First-principles data

[r²SCAN+rVV10] Na3La2TmTe6 (C2/m, no. 12): electron density of states mass = 1.3 m_e, effective density of conduction states at 300 K = 3.7e+19 per cm³, distance to the next conduction band = 0.18 eV, hole mass = 0.95 m_e, hole density of states mass = 2.0 m_e, effective density of valence states at 300 K = 7.3e+19 per cm³
[DFT (r2SCAN)] ilmenite-type ZnSnO3 (R-3): electron density of states mass = 0.23 m_e, effective density of conduction states at 300 K = 2.7e+18 per cm³, distance to the next conduction band = 3.98 eV, hole mass = 3.5 m_e, hole density of states mass = 12 m_e, effective density of valence states at 300 K = 1.1e+21 per cm³